Computed values

Q: What does DFT-r2SCAN give for tetragonal ThRu$_2$Ge$_2$ (space group #139)?
A: The ε$_1$ at 633 nm is 10 and the absorptive part ε$_2$ of the complex permittivity for 633 nm light is 17.

Task: estimate the DFT-r2SCAN result for interstitial Co diffusion in ordered ferroelectric hafnium zirconate (q=0, unpaired electrons: 1) (remark: this method missed its lab check).
Answer: migration energy barrier in the [1 0 0] direction 1.64 eV

Q: What does DFT-r2SCAN give for trigonal Zn$_4$Ga$_2$Al$_3$ (space group #156)?
A: The DOS at the Fermi level is 0.36 per eV per atom.

Q: What does DFT-r2SCAN give for CaMnRhAs2 (space group I-4m2) (remark: metallic, and in good metals electrons carry most of the heat)?
A: The bulk modulus divided by modulus of rigidity is 2.79, the longitudinal speed of sound is 4.14 km s⁻¹, the sound velocity v$_T$ (shear mode) is 2.04 km s⁻¹, the mean sound velocity v$_m$ is 2.29 km s⁻¹, the T$_D$ is 257 K and the minimum lattice thermal conductivity is 0.65 W/m·K.

Q: What does DFT-r2SCAN give for NaTlSnF6 (space group P312)?
A: The V$_{zz}$ at the Sn nucleus is 1.95 ×10²¹ V/m², the asymmetry parameter of the electric field gradient at Sn is 0.00, the V$_{zz}$ at the F nucleus is 10.8 ×10²¹ V/m² and the asymmetry parameter of the electric field gradient at F is 0.12.

Task: estimate the DFT-r2SCAN result for tetragonal LaMgCu$_2$Zn (space group #119).
Answer: Mg quadrupolar coupling magnitude 3.98 MHz, frequency of the uppermost Mg NQR line 1.19 MHz, V$_{zz}$ at the Cu nucleus -4.37 ×10²¹ V/m², asymmetry parameter of the electric field gradient at Cu 0.51, Cu quadrupolar coupling magnitude 23.2 MHz and frequency of the uppermost Cu NQR line 12.1 MHz

Q: What does DFT-r2SCAN give for monoclinic Zr$_8$O$_3$N$_2$ (space group #12)?
A: The volume per atom is 14.8 Å³ per atom.

Q: What does SG4 give for the (10-10) surface of MgAu4Zn2Al (space group R-3m) (6.5 Å film) (remark: doubtful: it includes the strain energy of another functional's geometry)?
A: The surface energy is 1.19 J m-2.

Task: estimate the r2SCAN+rVV10 result for In5P3S3 (space group Pmm2) (at 300 K).
Answer: κ$_L$ along a 8.9 W/m·K, κ$_{lat}$ (b axis) 3.6 W/m·K and c-axis phonon thermal conductivity k$_{ph}$ 4.8 W/m·K

Q: What does DFT-r2SCAN give for Zr3CuS (space group Cmcm)?
A: The ⟨V$_{Bader}$⟩(Zr) is 17.4 Å³, the ⟨V$_{Bader}$⟩(Cu) is 23.1 Å³ and the ⟨V$_{Bader}$⟩(S) is 20.9 Å³.

Q: What does DFT-r2SCAN give for a (101)-oriented surface of tetragonal VPt (space group #123) (11.0 Å film)?
A: The surface energy is 2.39 J m-2.

Task: estimate the DFT-r2SCAN result for Fe8Cu (space group I4/mmm) (remark: metallic, and in good metals electrons carry most of the heat).
Answer: bulk modulus divided by modulus of rigidity 3.38, longitudinal speed of sound 5.48 km s⁻¹, sound velocity v$_T$ (shear mode) 2.52 km s⁻¹, mean sound velocity v$_m$ 2.84 km s⁻¹, T$_D$ 372 K and minimum lattice thermal conductivity 1.1 W/m·K

Task: estimate the DFT-r2SCAN result for Pd6AuBi3 (space group C2/m).
Answer: Pd 4d PDOS at E$_F$ (states/eV/Pd atom) 0.41, Au 5d PDOS at E$_F$ (states/eV/Au atom) 0.098, Bi 6s PDOS at E$_F$ (states/eV/Bi atom) 0.075 and Bi 6p PDOS at E$_F$ (states/eV/Bi atom) 0.65

Q: What does DFT-r2SCAN give for tetragonal HfNiGa (space group #107)?
A: The average DOS within approximately ±0.2 eV of the Fermi level is 0.731 states/eV per atom, the mean Fermi speed is 3.841 10⁵ m/s, the directionally averaged bare plasma frequency is 4.768 eV, the in-plane Drude plasma frequency is 4.849 eV, the intraband plasma frequency ω$_p$ (E ∥ c) is 4.601 eV and the ρ × λ (directional average) is 9.611 10⁻¹⁶ Ω m².

Q: What does DFT-r2SCAN give for tetragonal MoRh$_6$In (space group #123)?
A: The average net Bader charge per Mo atom is 1.10 e, the average net Bader charge per Rh atom is -0.31 e and the average net Bader charge per In atom is 0.78 e.

Q: What does DFT-r2SCAN give for Au2HgGeS4 (space group Pmn21)?
A: The formation energy is -0.16 eV per atom.

Task: estimate the DFT-r2SCAN result for FeBON (space group P4/nmm).
Answer: number of 3d electrons per iron atom in filled states 6.6, mean energy of the filled iron 3d states measured from the Fermi level -3.27 eV, number of 2p electrons per boron atom in filled states 1.1, mean energy of the filled boron 2p states measured from the Fermi level -8.22 eV, number of 2p electrons per oxygen atom in filled states 4.4 and mean energy of the filled oxygen 2p states measured from the Fermi level -7.03 eV

Q: What does DFT-PBEsol give for monoclinic CsKO$_2$Cl (space group #8)?
A: The volume per atom is 26.5 Å³ per atom.

Task: estimate the r2SCAN with hybrid band edges result for amorphous B2O3 on InP (remark: a learned potential made the glass; this method failed its lab check).
Answer: conduction-edge offset (B$_2$O$_3$ minus InP) 5.051 eV and valence-edge offset (barrier for holes from InP into B$_2$O$_3$) 4.004 eV

Q: What does DFT-r2SCAN give for a (10$\bar{1}$1)-oriented surface of hexagonal Ti$_4$SiN$_3$ (space group #194) (terminated by Ti over N (out of TiN), Si (out of TiSi), Ti (out of TiSi), Ti, Ti, N, N, TiN, TiSi, N, Ti (out of TiSi) and Ti)?
A: The electron work function is 3.23 eV.

Q: What does r2SCAN with HSE06 band edges give for substitutional Be on the Si site in 3C-carborundum (in the growth that favours it most) (remark: further charges may be stable)?
A: The defect formation energy at the valence band maximum (q = -1) is 4.53 eV and the defect formation energy at the valence band maximum (q = -2) is 5.96 eV.

Q: What does MACE-MPA-0 (machine-learned potential) give for rhombohedral Pb$_3$Sc$_4$O$_9$ (space group #148)?
A: The lowest zone-centre optic mode frequency (negative when imaginary) is -133.6 cm-1.

Task: estimate the PBEsol+SOC result for C15 ZrW$_2$.
Answer: TCR at 300 K 0.36 % per K, volume resistivity at 77 K 1.8 uOhm cm, electrical resistivity ρ at 300 K of a 8 nm wire oriented along the most favourable of the three axes 30 uOhm cm, current-weighted carrier mean free path ℓ (300 K) 13 nm, transport relaxation time τ$_{tr}$ (Drude model, 300 K) 19 fs and electronic part of the thermal conductivity at 300 K derived from the electrical resistivity via the W–F law 61 W/m·K

Q: What does OFR2 give for orthorhombic SnGePb$_6$ (space group #25) (at 1 GPa)?
A: The average DOS within approximately ±0.2 eV of the Fermi level is 0.260 states/eV per atom.